DFT results

derived from HSE06, and from the study of self-trapping (r2SCAN+rVV10, with the carrier's self-interaction removed), with any spin-orbit correction gives ordered In2Se0.5S2.5 (#156) a calculated conduction band minimum relative to the small hole polaron level, with any spin-orbit correction to Eg of 1.39 eV.